Calculated properties

We ran PET-OMAD-S (machine-learned potential) on lutetium (P6$_3$/mmc) and found that its unit cell volume is 54.08 Å³, its number of atoms in the cell is 2 and its volume per atom is 27.04 Å³.
We ran DFT (r2SCAN) on SmPd2Ge (Pnma) and found that its conventional cell volume is 299.8 Å³, its number of formula units Z is 4 and its volume per atom is 18.74 Å³.
When TiTaO4 (I41md) is calculated with r²SCAN+U, the unit cell volume is 274.3 Å³ and the number of atoms in the cell is 24.
We ran DFT-PBEsol on Au$_4$Ag$_2$Li$_3$ (C2/m) and found that its conventional cell volume (18 atoms) is 284.5 Å³.
When C$_{18}$H$_{15}$N$_3$O$_4$ (P$\bar{1}$) is calculated with r²SCAN+rVV10, the volume of the unit cell is 736.0 Å³ and the number of formula units Z is 2.
When AgZnAsO$_4$ (I$\bar{4}$) is calculated with DFT (r2SCAN), the volume of the unit cell is 203.9 Å³ and the number of formula units Z is 2.
When Cd$_3$PI$_3$ (Pm) is calculated with DFT (r2SCAN), the unit cell volume (Z = 1) is 256.7 Å³.
We ran DFT-PBE on Zr$_2$CN (Fmmm) and found that its unit cell volume (Z = 16) is 811.2 Å³.
When Mn$_4$Rh$_4$BiSb$_3$ (P$\bar{4}$3m) is calculated with HSE03, the unit-cell volume is 234.9 Å³ and the number of atoms in the cell is 12.
We ran DFT (LDA) on K$_2$TlCl$_3$ (Immm) and found that its conventional cell volume is 347.9 Å³, its number of formula units Z is 2 and its volume per atom is 28.99 Å³.
When Ta5W4 (P-3m1) is calculated with hybrid DFT (HSE06), the volume of the conventional unit cell is 152.4 Å³ and the number of formula units Z is 1.
When TaPt$_5$ (C2/m) is calculated with vdW-DF3-opt2, the volume of the unit cell is 186.5 Å³ and the number of formula units Z is 2.
When ordered Sn$_{0.5}$Ge$_{0.5}$S (Cmc2$_1$) is calculated with rev-vdW-DF2, the volume of the unit cell (16 atoms) is 371.7 Å³ and the volume per atom is 23.23 Å³.
When AuCu$_2$Sn (Pmmn) is calculated with DFT-PBEsol, the unit-cell volume is 123.4 Å³, the number of atoms in the cell is 8 and the volume per atom is 15.42 Å³.
We ran DFT (r2SCAN) on TiNbC (P3m1) and found that its volume of the unit cell is 40.77 Å³ and its number of formula units Z is 1.
We ran MS1 on Na2TlAsO4 (I-42m) and found that its unit cell volume is 253.8 Å³ and its number of formula units Z is 2.
When Tl$_2$Ba$_3$I$_8$ (Pnma) is calculated with r²SCAN+rVV10, the volume of the conventional unit cell is 2221 Å³, the number of formula units Z is 4 and the volume per atom is 42.71 Å³.
We ran DFT (r2SCAN) on HfZrTi$_2$O$_8$ (P422) and found that its volume of the conventional unit cell is 125.3 Å³ and its number of formula units Z is 1.
When TaRhIr (P6$_3$/mmc) is calculated with DFT (r2SCAN), the unit cell volume (6 atoms) is 91.08 Å³.
We ran r²SCAN+U on Cs$_2$TlVOF$_5$ (I4mm) and found that its unit cell volume (Z = 2) is 386.6 Å³.
We ran DFT-PBE on Pb$_8$S$_3$Se$_5$ (C2/m) and found that its volume of the unit cell is 921.5 Å³ and its number of formula units Z is 2.
When BaCd2O3 (Immm) is calculated with WC, the unit cell volume (Z = 2) is 191.2 Å³.
We ran DFT-PBEsol on Cd3MgSe4 (R3m) and found that its unit cell volume (hexagonal axes, 24 atoms) is 664.9 Å³ and its volume per atom is 27.71 Å³.
We ran r²SCAN+rVV10 on NbReO$_4$Br$_4$ (C2) and found that its unit-cell volume is 450.2 Å³ and its number of atoms in the cell is 20.
When CsKTl$_2$Pb$_2$ (P4mm) is calculated with PET-OMat-S (machine-learned potential), the cell volume is 246.3 Å³, the number of formula units Z is 1 and the volume per atom is 41.05 Å³.
We ran DFT-PBEsol on CoAg2Cu (Ama2) and found that its cell volume V is 223.0 Å³, its number of atoms in the cell is 16 and its volume per atom is 13.94 Å³.
When cesium perrhenate (P2$_1$/c) is calculated with PBE0, the unit-cell volume is 570.5 Å³, the number of atoms in the cell is 24 and the volume per atom is 23.77 Å³.
When HfTaNbRu$_3$ (P4mm) is calculated with r²SCAN+rVV10, the unit-cell volume (Z = 1) is 95.93 Å³.
We ran DFT (r2SCAN) on Al$_5$O$_6$(BO$_3$) (Cmc2$_1$) and found that its conventional cell volume (Z = 4) is 655.2 Å³.
We ran N12 on Sc$_3$Sn$_2$N$_4$ (R$\bar{3}$m) and found that its conventional cell volume (hexagonal axes, Z = 3) is 424.6 Å³ and its volume per atom is 15.73 Å³.
When NiAg (R$\bar{3}$m) is calculated with DFT-PBE, the cell volume (hexagonal axes) is 85.97 Å³ and the number of atoms in the cell is 6.
When ordered Cd$_{0.75}$Mg$_{0.25}$S$_{0.75}$Te$_{0.25}$ (R3m) is calculated with r²SCAN+rVV10, the unit cell volume (hexagonal axes) is 638.6 Å³ and the number of atoms in the cell is 24.